Computed values

P6/mmm TaB2(10-11) on P63/mmc SrCuAs(10-10), fit 3 by r2SCAN+rVV10 (remark: this method failed a lab check: work of separation) -> work of separation 1.33 J/m²